Simulation summary

Q: What does r²SCAN+U give for Ba$_{10}$NiTi$_{8}$NbO$_{30}$ (I4/mmm)?
A: The total magnetic moment is 1.16 μB per formula unit.

Q: What does r²SCAN+rVV10 give for CoGa$_{2}$VTe$_{6}$ (P3m1) (remark: the magnetic order is undecided)?
A: The total magnetic moment is 1.49 μB per formula unit.

Q: What does r²SCAN give for V$_{2}$W$_{3}$Cr$_{2}$ (R-3m)?
A: The total magnetic moment is 0.01 μB per formula unit.

Task: estimate the HSE06 result for anti-Ruddlesden-Popper Ba$_{4}$Bi$_{2}$O.
Answer: total magnetic moment 0.00 μB per formula unit

Q: What does r²SCAN+SOC give for IrPt$_{4}$Ni$_{3}$ (I4/mmm)?
A: The total magnetic moment is 3.54 μB per formula unit.

Task: estimate the PBE result for LaNi$_{3}$In$_{2}$ (P-62m).
Answer: total magnetic moment 0.01 μB per formula unit

Q: What does PBE+U give for CdMnFeO$_{4}$ (Pnma)?
A: The total magnetic moment is 0.00 μB per formula unit.

Q: What does r²SCAN give for AgVTeO$_{6}$ (P-31c)?
A: The total magnetic moment is 0.00 μB per formula unit.

Task: estimate the PBEsol result for Hf$_{3}$Zr$_{3}$N (P31m).
Answer: total magnetic moment 0.00 μB per formula unit

Q: What does r²SCAN+U give for CaV3O7 (Pnma)?
A: The total magnetic moment is 0.00 μB per formula unit.

Task: estimate the PBE result for Nb$_{6}$InSn (F4$_{1}$32).
Answer: total magnetic moment 0.00 μB per formula unit

Task: estimate the r²SCAN+U+rVV10 result for Ba$_{16}$CaMn$_{7}$I$_{48}$ (P-1) (remark: the magnetic order is undecided).
Answer: total magnetic moment 5.00 μB per formula unit

Q: What does PBE give for ThUGaAl$_{3}$ (R3m)?
A: The total magnetic moment is 0.00 μB per formula unit.

Task: estimate the r²SCAN+rVV10 result for SnSe$_{2}$ (C2/m).
Answer: total magnetic moment 0.00 μB per formula unit

Task: estimate the r²SCAN result for K$_{2}$GeCl$_{4}$F$_{2}$ (C2/m).
Answer: total magnetic moment 0.00 μB per formula unit

Q: What does r²SCAN give for SrCdBiH (P-3m1)?
A: The total magnetic moment is 0.00 μB per formula unit.

Q: What does r²SCAN+U give for TiGeO$_{2}$ (Pmmn) (remark: the magnetic order is undecided)?
A: The total magnetic moment is 0.00 μB per formula unit.

Q: What does rSCAN give for Li$_{2}$CoMn$_{3}$O$_{8}$ (R3m)?
A: The total magnetic moment is 6.00 μB per formula unit.

Task: estimate the r²SCAN result for La$_{4}$AuGa (P2$_{1}$/m).
Answer: total magnetic moment 0.65 μB per formula unit

Q: What does r²SCAN give for CrNb$_{2}$Se$_{4}$ (C2/m)?
A: The total magnetic moment is 0.00 μB per formula unit.

Q: What does vdW-DF give for FeV$_{2}$TeS$_{5}$ (Cm) (remark: another spin order may be lower)?
A: The total magnetic moment is 1.70 μB per formula unit.

Q: What does PBE give for YScTi2O6 (P-3m1) (remark: another spin order may be lower)?
A: The total magnetic moment is 1.09 μB per formula unit.

Q: What does PBEsol give for RuCoCuAl (P4mm) (remark: another spin order may be lower)?
A: The total magnetic moment is 1.60 μB per formula unit.

Q: What does LDA give for FeCo$_{2}$PtN (P4/mmm)?
A: The total magnetic moment is 5.75 μB per formula unit.

Task: estimate the PBE result for dwornikite (H$_{2}$NiSO$_{5}$) (remark: other calculations of this phase find no net moment).
Answer: total magnetic moment 2.00 μB per formula unit

Task: estimate the PBEsol result for Sc$_{2}$Ti$_{3}$CN$_{4}$ (R-3m).
Answer: total magnetic moment 0.00 μB per formula unit

Task: estimate the HSE06 result for LaSb3O9 (Cmcm).
Answer: total magnetic moment 0.00 μB per formula unit

Q: What does r²SCAN give for Ni$_{11}$Ga$_{9}$ (P4/m)?
A: The total magnetic moment is 0.00 μB per formula unit.

Q: What does WC give for SrMnF$_{6}$ (P312) (remark: another spin order may be lower)?
A: The total magnetic moment is 3.00 μB per formula unit.

Task: estimate the r²SCAN result for ThCo$_{2}$Zn$_{2}$ (I4/mmm).
Answer: total magnetic moment 0.00 μB per formula unit

Task: estimate the r²SCAN+U result for FeF$_{3}$ (Immm).
Answer: total magnetic moment 0.00 μB per formula unit

Task: estimate the r²SCAN result for Ni$_{3}$GaSi$_{5}$ (C2/c).
Answer: total magnetic moment 0.00 μB per formula unit